Calculated properties

crystal & method & remark & Allen-Feldman thermal conductivity at 300 K [W/(m K)] & thermal diffusivity at 300 K [mm²/s] \\
\hline
a-Hf0.7Al0.3OxNy (N/(N+O) = 0.32) & r²SCAN+rVV10 & a learned potential made the glass; this method failed its lab check; its conductivities tend to be low & 0.808 & 0.325 \\
a-La2O3-TiO2-Y2O3 (26.1 mol% TiO2 and 12.2 mol% Y2O3, balance La2O3) & r²SCAN+rVV10 & a learned potential made the glass; this method failed its lab check; its conductivities tend to be low & 0.761 & 0.353 \\